Calculated properties

With DFT-r2SCAN, we obtain for Ru4Ga3Ge [Pmmm] a unscreened plasma energy of free electrons of 6.74 eV, a least unscreened plasma energy over polarisations of 6.29 eV, a lowest plasmon of 1.78 eV, a width of clear window above plasmon of 0.00 eV, a sunlight absorbed by an opaque piece of 38 % and a daylight through a 10 nm film of 39 %. Calculations on Ca$_{2}$MgAu$_{2}$ [P4/mbm] with DFT-r2SCAN yield a unscreened plasma energy of free electrons of 4.99 eV, a least unscreened plasma energy over polarisations of 4.74 eV, a lowest plasmon of 8.97 eV, a plasmonic quality −ε1/ε2 at 633 nm of 1.4, a sunlight absorbed by an opaque piece of 27 % and a daylight through a 10 nm film of 42 %. Calculations on SrNi$_{4}$Sb$_{12}$ [Im-3] with DFT-r2SCAN yield a unscreened plasma energy of free electrons of 3.73 eV, a lowest plasmon of 15.55 eV, a sunlight absorbed by an opaque piece of 38 %, a daylight through a 10 nm film of 18 % and a mean interband ε2 from 800 to 2500 nm of 40. Calculations on Mg$_{3}$Pt$_{3}$In$_{2}$ [P6$_{3}$/mcm] with DFT-r2SCAN yield a unscreened plasma energy of free electrons of 4.88 eV, a lowest plasmon of 11.56 eV, a plasmonic quality −ε1/ε2 at 633 nm of 1.4, a sunlight absorbed by an opaque piece of 25 %, a daylight through a 10 nm film of 34 % and a width of hyperbolic range of 0.00 eV. With DFT-r2SCAN, we obtain for Y$_{2}$IrAl$_{4}$Ge$_{2}$ [I4/mmm] a unscreened plasma energy of free electrons of 3.21 eV, a least unscreened plasma energy over polarisations of 1.83 eV, a lowest plasmon of 16.21 eV, a sunlight absorbed by an opaque piece of 51 %, a daylight through a 10 nm film of 30 % and a width of hyperbolic range of 0.14 eV. Calculations on Mg$_{4}$CuGa [C2/c] with DFT-r2SCAN yield a unscreened plasma energy of free electrons of 5.39 eV, a least unscreened plasma energy over polarisations of 5.01 eV, a lowest plasmon of 11.86 eV, a plasmonic quality −ε1/ε2 at 633 nm of 1.0, a sunlight absorbed by an opaque piece of 21 % and a daylight through a 10 nm film of 17 %. Calculations on La$_{3}$Cu$_{4}$Sn$_{2}$Ge$_{2}$ [Immm] with DFT-r2SCAN yield a unscreened plasma energy of free electrons of 2.66 eV, a least unscreened plasma energy over polarisations of 2.17 eV, a lowest plasmon of 13.64 eV, a sunlight absorbed by an opaque piece of 50 %, a daylight through a 10 nm film of 24 % and a width of hyperbolic range of 0.00 eV. With r2SCAN+U, we obtain for rhombohedral LaNiO$_{3}$ a unscreened plasma energy of free electrons of 2.94 eV, a least unscreened plasma energy over polarisations of 2.89 eV, a lowest plasmon of 10.75 eV, a sunlight absorbed by an opaque piece of 70 %, a daylight through a 10 nm film of 74 % and a width of hyperbolic range of 0.00 eV. With DFT-r2SCAN, we obtain for NdB$_{4}$ [P4/mbm] a unscreened plasma energy of free electrons of 3.00 eV, a least unscreened plasma energy over polarisations of 2.66 eV, a lowest plasmon of 17.62 eV, a sunlight absorbed by an opaque piece of 51 %, a daylight through a 10 nm film of 50 % and a width of hyperbolic range of 0.00 eV. Calculations on Mg$_{3}$Au$_{3}$Zn$_{2}$ [Immm] with DFT-r2SCAN yield a unscreened plasma energy of free electrons of 7.91 eV, a least unscreened plasma energy over polarisations of 7.73 eV, a lowest plasmon of 9.49 eV, a plasmonic quality −ε1/ε2 at 633 nm of 1.5, a sunlight absorbed by an opaque piece of 16 % and a daylight through a 10 nm film of 22 %.